compound; symmetry; case; theory; remark; surface energy σ [J/m2]
ScNiAl2; Cmcm; (010) surface, no spin; r2SCAN; -; 1.64
NdPt2; Fd-3m; (100) surface, ending in half a plane of Nd over 2 Pt; r2SCAN; -; 1.45
C20H24N2O14Rb2; P-1; (010) surface, ending in H over 2 H; r2SCAN+rVV10; -; 0.20
tetragonal ordered Rb0.5K0.5Sn; No. 142; (1 1 1) surface plane; r2SCAN+rVV10; perhaps lowered by a distortion; 0.36
Ba3MoO6; P21/c; (11-3) surface; r2SCAN; -; 0.62
Ga15CrSi16O48; Cm; (021) surface; r2SCAN; -; 1.23
orthorhombic Sc2Pt; No. 62; (1 1 2) surface plane; r2SCAN; -; 1.44
SrMnO3; Pm-3m; (100) surface; r2SCAN; may be polar; 1.34
monoclinic La2CuNiO5; No. 13; (1 0 -1) surface plane; r2SCAN+U; may be polar; 1.72
rhombohedral Hf9Ta7N24; No. 146; (10-11) surface plane; r2SCAN; -; 1.73
Be2SnSiP4; I-4; (100) surface, 5.2 Å film; SCAN+rVV10; doubtful: it includes the strain energy of another functional's geometry; 1.13
tetragonal Ta4SiB; No. 124; (2 2 1) surface plane; r2SCAN; -; 3.30
monoclinic Ag3CuTeS; No. 4; (1 0 1) surface plane; r2SCAN+rVV10; -; 0.44
monoclinic Ba2Cu2BiS5; No. 12; (0 1 0) surface plane, 6.0 Å thick; optB88-vdW; doubtful: it includes the strain energy of another functional's geometry; 0.77
rhombohedral NaLaFe6Pt2Sb24; No. 148; (10-11) surface plane, nonmagnetic calculation; r2SCAN; may be polar; 0.87
triclinic LiMoS2; No. 2; (1 0 0) surface plane; r2SCAN+rVV10; -; 0.71